First-principles data

- Mg₂PbS₄Sn (space group No. 65): DFT-LDA cell volume (Z = 2) 335.4 Å³
- In₆ScY (space group No. 123): WC unit-cell volume (8 atoms) 185.4 Å³
- GaMg₂Ni₂ (space group No. 15): r2SCAN meta-GGA unit cell volume (Z = 4) 300.8 Å³
- InPd₂ (space group No. 194): r2SCAN meta-GGA unit cell volume 99.90 Å³, number of formula units Z 2